Pb3InY2 [Cmmm] | r2SCAN | formation energy: -0.53 eV per atom
Ir5La2B4 [Fmmm] | r2SCAN | formation energy: -0.81 eV per atom
MgGeSe2 [R-3m] | r2SCAN | formation energy: -0.75 eV per atom
ScNi2B2 [I4/mmm] | r2SCAN | formation energy: -0.61 eV per atom
Zr3AlC [Pm-3m] | WC (remark: doubtful: it includes the strain energy of another functional's geometry) | formation energy: -0.57 eV per atom
Ga3NiZr2 [Cm] | r2SCAN | formation energy: -0.65 eV per atom
Rh2CoO4 [Pnma] | r2SCAN+U | formation energy: -1.01 eV per atom
ScAuMgSiS4 [Pnnm] | r2SCAN+rVV10 | formation energy: -1.09 eV per atom